DFT results

Within HSE06, as a correction to r2SCAN+rVV10, the (010) surface of Mg3Te2Se (Cc) (against: InP) is found to have a surface ionization energy (HSE06) of 6.41 eV and a surface electron affinity (EA) from the HSE06 hybrid functional of 3.21 eV. ZnC4O4·2H2O (C2/c) was studied in r2SCAN + spin-orbit coupling, where its VB spin splitting equals 0.00 meV, its valence-band linear Rashba/Dresselhaus spin-splitting coefficient equals 0.00 eV Å, its CB spin splitting equals 0.00 meV and its spin-splitting parameter α of the conduction band equals 0.00 eV Å. Within DFT (r2SCAN), V5W2Mo5 (C2/m) is found to have a volume per atom of 14.6 Å³ per atom. Bi3Sb (R3m) was studied in DFT (r2SCAN), where its hyperbolic window width ΔE equals 0.00 eV, its chroma in the L*a*b* color space equals 1, its L* value equals 94, its CIE a* equals 0.00, its CIELAB b* equals 0.0 and its solar absorptivity of a planar surface equals 20 %. ZrNbCu (P4/nmm) was studied in r2SCAN+DMFT at 600 K with a fixed double counting, where its DMFT magnetic-ion character of the band-edge states (lesser of the two edge values, 0 if there is no gap or a broad band defines it) equals 0.00 %. Within r2SCAN+rVV10, a (001)-oriented CsTmSiS4 surface (P212121) (top layer Cs, then S) is found to have a shift of the outer Cs atoms toward the vacuum, relative to the slab midplane of -0.18 Å. In2AlN3 (Cmc21) was studied in DFT (r2SCAN), where its electron density-of-states effective mass equals 0.15 m0, its hole density-of-states effective mass equals 1.55 m0, its minimum CB to CB+1 separation ΔE_min around the CBM equals 2.41 eV, its effective electron mass mn* in the direction of lowest mass equals 0.15 m0, its electron effective mass in the heaviest direction equals 0.17 m0 and its splitting between the spin-up and spin-down conduction band minima equals 0.00 eV. Within DFT (r2SCAN), Ti2Cr3Co (R-3m) is found to have a mean Cr spin moment together with the spin it induces in its surroundings of 0.88 μB and a mean Co spin moment together with the spin it induces in its surroundings of 0.82 μB. Mg2(SO4)S (P212121) was studied in r2SCAN+rVV10, where its magnetic moment per atom equals 0.00 Bohr magnetons per atom. Cu6TaNbS8 (P-4m2) was studied in DFT (r2SCAN), where its conduction-band effective mass parallel to the ab plane equals 1.4 m0 and its effective mass of electrons along the crystallographic c axis equals 1.2 m0. Within DFT (r2SCAN), La4Cd3In (R-3m) is found to have a La 5d contribution to N(EF) in states per eV per La atom of 1.18, a La 4f contribution to N(EF) in states per eV per La atom of 0.14, a Cd 4d contribution to N(EF) in states per eV per Cd atom of 0.012, an In 5s contribution to N(EF) in states per eV per In atom of 0.041 and an In 5p contribution to N(EF) in states per eV per In atom of 0.78. Ga2GeCl8 (C2/m) was studied in r2SCAN+rVV10, where its energy separation between the two highest valence bands equals 0.77 eV. Within DD-RSH-CAM, Cl on O's site in β-B2O3 (Cmc21) (site 4a at 0 0.25 0.93) (remark: further charges may be stable) is found to have a (−/+) level relative to the valence band maximum of 7.87 eV and a (−/+) level's depth below the conduction band minimum of 5.09 eV. ZrPdPt4 (C2/m) was studied in DFT (r2SCAN), where its plasma frequency ωp equals 4.65 eV, its root-mean-square Fermi velocity equals 4.87 ×10⁵ m/s, its ρλ equals 12.3 ×10⁻¹⁶ Ω m², its smallest principal plasma frequency equals 4.19 eV, its maximum Drude plasma frequency equals 5.31 eV and its product of resistivity and electron mean free path along the most favourable axis equals 10.4 ×10⁻¹⁶ Ω m². ScHfGaGe3 (Amm2) was studied in DFT (r2SCAN), where its real dielectric function ε1(633 nm) equals 2.8 and its imaginary part of the dielectric function at 633 nm equals 24. Within r2SCAN+U, Ca2NiTeO6 (P21/c) is found to have an E_hull of 0.0 meV atom⁻¹, a volumetric mass density of 5.18 g/cm3 and a formation enthalpy with spin-orbit coupling of -2.235 eV/atom.